{"compound": "Mn2FeI6", "space_group": "C2/m", "method": "r²SCAN+U+rVV10", "effective electron mass at 17° to the [10−1] direction [m_e]": 5.6, "electron effective mass me* along the b direction [m_e]": 8.2, "effective electron mass at 14° to the [101] direction [m_e]": 38}
{"compound": "RaAc2PtO5", "space_group": "P4/mbm", "method": "HSE06", "computed VBM–CBM gap [eV]": 3.68}
{"compound": "skutterudite-type nickel triphosphide", "method": "r²SCAN", "ρ(300 K) [μΩ-cm]": 66.0}
{"compound": "Sc2Se3", "space_group": "C2/m", "method": "r²SCAN + SOC", "remark": "The undoped crystal's own electrons and holes change the coefficient by 10 μV/K or more up to 10¹⁸ per cm³ at 900 K, and the second set's often at heavier doping and lower temperature too. Those values hang on the gap, and on giving electrons and holes the same relaxation time. r2SCAN usually makes a gap too narrow. HSE06 gives these bands a gap of 1.24 eV", "S (undoped, τ ∝ 1/DOS, 600 K) [μV K⁻¹]": 247, "S (undoped, τ ∝ 1/DOS, 900 K) [μV K⁻¹]": 168}
{"compound": "Ta2Cu", "space_group": "I4/mmm", "system": "no spin", "method": "r²SCAN", "formation enthalpy [eV per atom]": 0.17}
{"compound": "In6GaPAs6", "space_group": "R3m, #160", "method": "HSE06", "computed width of the largest electronic gap close to EF [eV]": 0.331, "computed electronic gap between occupied and empty levels [eV]": 0.331}
{"compound": "PuPt4Ag", "space_group": "F-43m", "method": "r²SCAN", "Pu 6d electron count per atom (filled states)": 2.7, "plutonium 6d band centre (filled states only, Fermi level at zero) [eV]": -3.33, "Pu 5f electron count per atom (filled states)": 5.2, "plutonium 5f band centre (filled states only, Fermi level at zero) [eV]": -1.01, "Pt 5d electron count per atom (filled states)": 8.9, "platinum 5d band centre (filled states only, Fermi level at zero) [eV]": -3.27}
{"compound": "Nb2Ru5Si", "space_group": "Pbam, #55", "method": "r²SCAN", "reflectance dip wavelength [nm]": 700, "reflectance R(λ_dip) [%]": 54}
{"compound": "moganite (SiO2)", "space_group": "C2/c", "method": "GW (G₀W₀@r²SCAN)", "computed VBM–CBM gap [eV]": 9.74, "experiment": "SiO2 (phase not stated): band gap 9.0 eV (300 K)"}
{"compound": "SrMnOSe", "space_group": "P2_1/m, #11", "method": "r²SCAN", "me* (DOS) [m_e]": 0.35, "effective conduction band density of states (300 K) [per cm³]": 5.2e+18, "energy difference from the first conduction band to the next with the same spin [eV]": 0.43, "hole mass [m_e]": 3.6, "m*_DOS,h [m_e]": 5.7, "valence band effective density of states Nv at 300 K [per cm³]": 3.4e+20}
{"compound": "SrY2O4", "space_group": "Pnma", "method": "phonons at Γ and the response to a field (r²SCAN)", "low-frequency dielectric constant used as input to AMSET": 18.7, "effective POP energy [meV]": 62}
{"compound": "Y6Ag5Ga", "space_group": "Cmmm, #65", "method": "r²SCAN", "reflectance dip wavelength [nm]": 420, "reflectance R(λ_dip) [%]": 33}
{"compound": "Y2Sc2HfN5(10-17)", "space_group": "R-3m, #166", "method": "r²SCAN", "surface energy γ [J m-2]": 1.65}
{"compound": "AgZn3GaS5", "space_group": "P1", "method": "r²SCAN", "average volume per atom [Å^3/atom]": 20.4}
{"compound": "InTa2Se4", "space_group": "Imm2, #44", "method": "r²SCAN+rVV10", "⟨V_Bader⟩(In) [Å3]": 29.1, "⟨V_Bader⟩(Ta) [Å3]": 14.3, "⟨V_Bader⟩(Se) [Å3]": 27.2}
{"compound": "amorphous InGaZnO4", "system": "Co on Ga's site, mean over sites", "method": "HSE06", "remark": "this method missed its lab check; a learned potential made the glass; only 3 of 6 sites gave a value; often inside a band", "ε_vert(0→-1) − E_VBM [eV]": 3.09, "E_CBM − ε_vert(0→-1) [eV]": -0.42}
{"compound": "Au2PdSn", "space_group": "I-4m2, #119", "method": "r²SCAN", "volume-normalized absorption cross section of a small nanosphere in water (400–700 nm) [μm²/μm³]": 18, "volume-normalized absorption cross section of a small nanosphere in water (700–1350 nm) [μm²/μm³]": 4.6}
{"compound": "Fr2SbIBr4", "space_group": "I4mm", "method": "PBEsol", "remark": "doubtful", "electron effective mass m* [m_e]": 1.38}
{"compound": "RhSnTe", "space_group": "P21/c", "system": "at 1.5 GPa", "method": "mBJ", "computed VBM–CBM gap [eV]": 0.20}
{"compound": "CeFe2H6", "space_group": "P6/mmm, #191", "method": "r²SCAN", "H 1s electron count per atom (filled states)": 1.2, "hydrogen 1s band centre (filled states only, Fermi level at zero) [eV]": -6.31}
{"compound": "Cs2KSn2Br7", "space_group": "I4/mmm, #139", "method": "r²SCAN+rVV10", "electron effective mass in the ab plane [m_e]": 0.18, "electron effective mass along c [m_e]": 9.0}
{"compound": "AgSeF5", "space_group": "Cc, #9", "system": "positive charge carriers (holes)", "method": "HSE06 + SOC", "remark": "The holes are so heavy that they may hop rather than move in bands, which the calculation assumes", "S (900 K, doping 1e+18 cm⁻³) [μV K⁻¹]": 844, "S (900 K, doping 1e+19 cm⁻³) [μV K⁻¹]": 646, "S (900 K, doping 1e+20 cm⁻³) [μV K⁻¹]": 447, "S (900 K, doping 1e+21 cm⁻³) [μV K⁻¹]": 246}
{"compound": "ScPd3In2", "space_group": "P4/mmm, #123", "method": "r²SCAN", "⟨V_Bader⟩(Sc) [Å3]": 10.4, "⟨V_Bader⟩(Pd) [Å3]": 20.4, "⟨V_Bader⟩(In) [Å3]": 17.1}
{"compound": "cubic boron nitride", "system": "substitutional Si impurity at the B site (SiB)", "method": "HSE06", "metastable (0/+) donor level above the valence band [eV]": 5.76, "metastable (0/+) donor level below the conduction band [eV]": 0.03, "metastable (-/0) acceptor level above the valence band [eV]": 5.70, "metastable (-/0) acceptor level below the conduction band [eV]": 0.09}
{"compound": "Bi2HfO4S", "space_group": "P4/mmm, #123", "method": "r²SCAN+rVV10", "bulk modulus [GPa]": 135}
{"compound": "NbRh", "space_group": "P4/mmm", "method": "SCAN+rVV10", "density of states N(E) averaged over approximately EF ± 0.2 eV [states/eV per atom]": 0.761, "mean Fermi speed [10⁵ m/s]": 6.441}
{"compound": "LiLa2RuO6", "space_group": "C2/m", "method": "HSEsol", "remark": "not the ground state", "magnetic moment per atom [μB/atom]": 0.30}
{"compound": "Ba4Au3", "space_group": "R-3m", "method": "r²SCAN", "formation enthalpy [eV per atom]": -0.68}
{"compound": "Y5TiP6", "space_group": "C2/m, #12", "method": "r²SCAN", "volume-normalized absorption cross section of a small nanosphere in water (400–700 nm) [μm²/μm³]": 13, "volume-normalized absorption cross section of a small nanosphere in water (700–1350 nm) [μm²/μm³]": 5.3}
{"compound": "PtSSe", "space_group": "C2/m, #12", "system": "+2.4% biaxial strain in (100), no Poisson relaxation", "method": "rev-vdW-DF2", "computed VBM–CBM gap [eV]": 0.47}
{"compound": "Ccce AuSn4(010) on P41212 TeO2(101)", "method": "r²SCAN+rVV10 with HSE06 band edges", "remark": "this method failed a lab check: a barrier's change between two metals on one substrate", "electron Schottky barrier [eV]": 1.17, "hole Schottky barrier [eV]": 2.95}
{"compound": "Be2PbSiP4", "space_group": "I-4", "method": "PET-OMat-S (machine-learned potential)", "softest optical mode frequency at q = 0 (negative if unstable) [cm^-1]": 107.8}